monoclinic Ag₂InGaF₆ in No. 12, at the lattice parameters of Ag₂AuGaF₆ / PET-MAD-S 1.6 (machine-learned potential) / lowest optical phonon at the zone centre (negative if imaginary) -34.27 cm⁻¹
In3AlN2As2 in R3m / PET-OMat-S (machine-learned potential) / lowest optical phonon at the zone centre (negative if imaginary) 42.53 cm⁻¹